DFT results

r²SCAN+rVV10 predicts that Ga$_{5}$P$_{3}$Te$_{3}$ (space group Pmm2) has an E$_{hull}$ of 39 meV atom⁻¹, an E$_{coh}$ per atom of 3.44 eV/atom, a DOS at the Fermi level of 0.03 per eV per atom, a bare Sommerfeld coefficient of 0.7 mJ/(mol K²), a ρ of 5.08 g/cc and a DFT+SOC formation energy of -0.412 eV/atom.